Crystal & Space group & System & Theory & Remark & Result & measured \\
\hline
P4/nmm AgLaOS(102) on I-42d CuAlTe2(001) & - & - & r²SCAN+rVV10 & - & work of separation per unit area 0.280 J/m^2; interface dipole potential step ΔV -0.0319 eV & - \\
CaMg4Sn5 & No. 123 & - & r2SCAN & - & interband ε2 at 3 eV 16; interband ε2 at 5 eV 3.3 & - \\
Mg4RhCu3 & P4/mmm & - & r2SCAN & - & partial DOS of Rh 4d states at EF per eV and Rh atom 0.70; partial DOS of Cu 3d states at EF per eV and Cu atom 0.082 & - \\
NaPCO & No. 148 & - & LDA & - & formation energy from the elements -0.88 eV atom⁻¹ & - \\
Sc2SiTe & No. 166 & (10-10) plane strained biaxially by +2% & r2SCAN & - & average volume per atom 23.7 Å³/atom & - \\
RbNdP4O12 & No. 15 & - & r2SCAN & - & Pugh's ratio B/G 1.16; longitudinal sound velocity 4.41 km s⁻¹; shear wave velocity 2.79 km s⁻¹; mean sound velocity vm 3.07 km s⁻¹; θD 379 K; minimum lattice contribution to the thermal conductivity 0.96 W/(m·K) & - \\
amorphous In2O3 & - & Se replacing In (Se_In) & HSE06 & this method missed its lab check; a learned potential made the glass; only 2 of 6 sites gave a value & standard deviation of the site distribution of vertical levels for the +1 to +2 transition, referenced to the valence band top 0.08 eV & - \\
rock-salt MgO & - & Sc replacing Mg (Sc_Mg), defect formation energy minimized over growth conditions & r²SCAN with HSE06 band edges & further charges may be stable & defect formation energy of the +1 charge state for EF at the valence band edge -4.08 eV & - \\
TiCoRuAl & No. 216 & holes & r²SCAN with spin–orbit coupling & The undoped crystal's own electrons and holes change the coefficient by 10 μV/K or more up to 10¹⁹ per cm³ at 300 K, up to 10²⁰ at 600 K and up to 10²⁰ at 900 K, and the second set's often at heavier doping and lower temperature too. Those values hang on the gap, and on giving electrons and holes the same relaxation time. HSE06 gives these bands a gap of 0.80 eV & thermoelectric power (TEP) at 300 K with doping of 1e+18 per cubic centimetre 36 μV/K; thermoelectric power (TEP) at 300 K with doping of 1e+19 per cubic centimetre 210 μV/K; thermoelectric power (TEP) at 300 K with doping of 1e+20 per cubic centimetre 109 μV/K; thermoelectric power (TEP) at 300 K with doping of 1e+21 per cubic centimetre 29 μV/K & - \\
Cu2ZnGaTe4 & No. 39 & - & HSE06 & - & DOS near EF (about ±0.4 eV) 0.313 states/eV per atom & - \\
α-Al2O3 & No. 167 & F replacing O paired with La replacing Al (F_O–La_Al) & PBE0 & some electrons of F_O–La_Al(-2) may be the host's own & ε(−2/−1) − Ev 7.83 eV & - \\
Cs2GeSe3 & No. 12 & - & r²SCAN and r²SCAN+rVV10 & - & highest infrared-active longitudinal optical mode frequency 330 cm⁻¹ & - \\
SrZnAl3 & No. 119 & - & r2SCAN & - & wavelength at the reflectance minimum 520 nm; reflectance R(λ_dip) 54 % & - \\
CuBC4N4 & No. 215 & (110) plane strained biaxially by -2% & HSE06 & - & density ρ 1.864 g/cm^3; average distance from each atom to its closest neighbor 1.275 angstrom; d_min(C–first shell) 1.150 angstrom; d_max from C to its first coordination shell 1.151 angstrom; lattice strain perpendicular to the (110) planes 2.727 % & unstrained CuBC4N4 (P-43m): density = 1.849 g/cm³ (from X-ray cell) \\
MgGa2PbAs4 & I-42m & - & r²SCAN+rVV10 & - & formation energy from the elements -0.31 eV atom⁻¹ & - \\
KScSeS & No. 160 & - & r2SCAN & - & mean vibrational wavenumber of the K sublattice 129 cm⁻¹; mean vibrational wavenumber of the Sc sublattice 196 cm⁻¹; mean vibrational wavenumber of the Se sublattice 139 cm⁻¹; mean vibrational wavenumber of the S sublattice 219 cm⁻¹ & - \\